- P-3m1 Ge2As2Te5(0001) on P41212 SiO2(001): r²SCAN+rVV10 work of separation 0.86 J/m², shortest distance across 2.48 Å, interface dipole -2.73 eV
- film of orthorhombic SrCaSi(001) on monoclinic Bi2Se3O10(100): r²SCAN+rVV10 with HSE06 band edges valence offset (film less substrate) 4.23 eV
- strontium tungsten nitride (Sr2W2N5) (C2/m): DFT (r2SCAN) bulk modulus 114 GPa
- CsAuThSe3 (Cmcm): r²SCAN+rVV10 energy above hull 0.0 meV/atom, cohesive energy 4.67 eV/atom, density 7.21 g/cm³, formation energy with spin-orbit coupling -1.491 eV/atom
- Cs4Mn2PdF12 (I41/amd): r²SCAN+U net magnetic moment 0.0 μB per atom
- barium gallium tin arsenide (Ba2GaSnAs) (P2_1/m), (10-1) surface, terminated by Sn over Ba: r²SCAN+rVV10 tensile surface stress averaged over directions -0.5 N/m
- ScZn2 (P-62m): DFT (r2SCAN) plasma frequency 3.85 eV, rms Fermi velocity 4.96 ×10⁵ m/s, resistivity times mean free path 16.9 ×10⁻¹⁶ Ω m², lowest plasma frequency 2.67 eV, highest plasma frequency 5.51 eV, resistivity times mean free path along best axis 8.39 ×10⁻¹⁶ Ω m²
- orthorhombic GeS2 (Fdd2), As on Ge's site, site 8a at 0 0 0, in the growth that favours it most: r²SCAN+rVV10 with HSE06 band edges formation energy with Fermi level in mid gap 0.93 eV
- amorphous 24.2Al2O3–38.5SiO2–26.1HfO2–11.2ZrO2 (mol%): r²SCAN+rVV10 (remark: a learned potential made the glass) mean Born charge (Al) 2.87 e, mean Born charge (Hf) 4.60 e, mean Born charge (O) -1.97 e, mean Born charge (Si) 3.37 e, mean Born charge (Zr) 4.60 e
- HRhS2 (Pmn2_1): evGW0@r²SCAN calculated smallest direct gap 1.336 eV, median energy of the optical transitions 3.509 eV
- calcium ruthenium boride (CaRu3B2) (P6/mmm): DFT (r2SCAN) hydrostatic bulk modulus 204 GPa
- LaMg2In intermetallic (P4/mmm): DFT (r2SCAN) resistivity times mean free path along worst axis 21.5 ×10⁻¹⁶ Ω m²
- C17H14Cl2N2O2 (P-1): r²SCAN+rVV10 hole mass (at 15° from the normal to the ab plane) 0.50 m_e, hole mass (at 15° from a) 1.9 m_e
- Sr2RuNbO6 (I4/m): DFT (r2SCAN) wavelength (dip in reflectance) 490 nm, reflectance (dip in reflectance) 18 %
- HfNi6Al (P-6m2): hybrid DFT (HSE06) density of states within about 0.2 eV of the Fermi level 0.225 states/eV per atom
- Zr3O4NF (Amm2): hybrid DFT (HSE06) calculated least direct gap 3.36 eV
- Li2ZrF6 (C2/c), holes: HSE06+SOC (remark: The holes are so heavy that they may hop rather than move in bands, which the calculation assumes) highest power factor over relaxation time (300 K) 10 ×10¹⁰ W/(m K² s), highest power factor over relaxation time (600 K) 12 ×10¹⁰ W/(m K² s), highest power factor over relaxation time (900 K) 12 ×10¹⁰ W/(m K² s)
- cesium scandium silver fluoride (Cs2ScAgF6) (Fm-3m), neutral Ag self-interstitial, 40-atom supercell: WC (remark: doubtful: the moment doesn't fit the electron count, so bands are partly filled on this k-mesh) net spin moment of the cell 0.873 μB, largest spin moment on one atom 0.139 μB
- indium monotelluride (Fm-3m), (111) in-plane biaxial strain of -1.2%: hybrid DFT (HSE06) lowest optical phonon at the zone centre (negative if imaginary) 79.53 cm⁻¹
- barium ruthenium copper nitride (Ba2RuCuN) (P4/mmm): HSEsol density of states within about 0.2 eV of the Fermi level 0.341 states/eV per atom
- NiRhSi (P4/nmm): DFT (r2SCAN) states at the Fermi level 0.65 per eV per atom
- Cs2K3CuAs2 (P63/mmc): r²SCAN+rVV10 volume 36 Å³ per atom
- bcc Mo(110) on a chalcopyrite CuInTe2(110) substrate: r²SCAN+rVV10 (remark: this method failed a lab check: work of separation) work of separation 2.10 J/m²
- TlPm(SeO3)2 (C2/c): hybrid DFT (HSE06) (remark: 4f levels left out) calculated least direct gap 4.83 eV, calculated band gap with spin-orbit coupling 4.73 eV, calculated least direct gap with spin-orbit coupling 4.75 eV
- titanium tungsten silicide (TiWSi) (P4/nmm), in the unit cell of TiVSi: DFT (PBEsol) lowest optical phonon at the zone centre (negative if imaginary) 162.7 cm⁻¹
- film of cubic CsHgF3(100) on cubic MgS(100): r²SCAN+rVV10 with HSE06 band edges valence offset (film less substrate) -1.30 eV, conduction offset (film less substrate) -2.80 eV
- TiTcSn4 intermetallic (I422): DFT (r2SCAN) largest atomic moment 0.30 μB, magnetisation 0.00 T, size of the spin polarisation at Fermi level 0.00 %, lead of parallel spins over the best other order -5 meV per magnetic atom
- P63/mmc Nb2AlC(10-10) on Fm-3m LaSb(100): r²SCAN+rVV10 work of separation 1.37 J/m², shortest distance across 2.73 Å, contact potential 0.270 eV
- bismuth tungstate (Aea2), (100) in-plane biaxial strain of +2%: DD-RSH-CAM calculated band gap 4.4 eV
- radium indium fluoride (RaIn2F8) (C2/m): DFT (r2SCAN) volume 13 Å³ per atom
- magnesium niobium oxide (MgNb3O8) (Cm): DFT (r2SCAN) volume 13 Å³ per atom
- Au2Ca2AsSb (P3m1): SevenNet-0 (machine-learned potential) formation energy -0.8 eV per atom